First-principles data

derived from Berry phases for the Born charges (r2SCAN+U) predicts that SrV4O10 (P-1) has a maximum principal value of the vanadium Born effective charge tensor of 5.94 e.